With DFT (r2SCAN), we obtain for Co3OsSb12 (R-3) a net magnetic moment of 0.0 μB per atom. With DFT (PBEsol), we obtain for TiGa2 (I4/mmm) (on the lattice of TiAl2) a resistivity times mean free path, ρλ (in the basal plane) of 11.89 10⁻¹⁶ Ω m² and a resistivity times mean free path, ρλ (along c) of 15.08 10⁻¹⁶ Ω m². Calculations on LiSn3 (Pm-3m) with anisotropic Eliashberg theory in PBEsol yield a superconducting temperature by anisotropic Eliashberg theory of 6.0 K. Calculations on Pd2SbI2 (R3m) with PBEsol with the coupling to phonons yield a Sommerfeld coefficient γ of 6.91 mJ/(mol K²). Calculations on P2TeO7 (P21/c) with hybrid DFT (HSE06) yield a calculated band gap of 5.5 eV. Calculations on SiOS (R-3) with DFT (r2SCAN) yield a density of 2.18 g/cm³, an energy above competing phases of 66 meV/atom and a cohesive energy of 5.31 eV/atom. Calculations on LiPtIn2 (Fm-3m) with DFT (PBEsol) yield a density of 10.39 g/cm³, a mean distance to the nearest neighbour of 2.820 Å, a lattice constant a of 6.511 Å and a mean distance from the In site to its 8 nearest neighbours of 2.820 Å. Calculations on GaAlN2 (P3m1) with PBE+D4 yield a calculated smallest direct gap of 2.885 eV.